First-principles data

formula & space group & functional & distance between the nearest hafnium and nitrogen atoms [Å] & distance between the nearest yttrium and nitrogen atoms [Å] & distance between the nearest yttrium and magnesium atoms [Å] \\
\hline
Y2MgHfN & P4/mmm, tetragonal & r²SCAN & 2.20 & 2.46 & 3.30 \\